ordered Bi2Se0.5S2.5 in C2/m | r2SCAN+rVV10 | unit cell volume (20 atoms) 561.8 Å³
YAgS2 (yttrium silver sulfide) in P-421m | HSE12s | unit cell volume (8 atoms) 175.6 Å³ | volume per atom 21.95 Å³